formula	space group	method	result
Y2Co2In	Immm, no. 71	r2SCAN	cell volume V (10 atoms) 206.0 Å³
K2Pt3Se4	Fmmm, no. 69	PBEsol	cell volume V 921.3 Å³; number of atoms in the cell 36; volume per atom 25.59 Å³